First-principles data

compound, symmetry, theory, La 5d PDOS at E_F (states/eV/La atom), La 4f PDOS at E_F (states/eV/La atom), Zn 3d PDOS at E_F (states/eV/Zn atom), Al 3p PDOS at E_F (states/eV/Al atom)
La₂Zn₇Al, #115, r2SCAN, 1.46, 0.096, 0.013, 0.39